r2SCAN+rVV10 with HSE06 band edges predicts that Nd on In's site in In2AsP [P-4m2] (in the growth that favours it most) has a formation energy E_f of the defect with charge 0 for a Fermi level at the top of the valence band of 1.83 eV.
r2SCAN with HSE06 band edges predicts that Tb on Cu's site in CuAl3P2Se2 [P-4m2] (in the growth that favours it most) (remark: further charges may be stable) has a formation energy E_f of the defect with charge +2 for a Fermi level at the top of the valence band of 0.85 eV.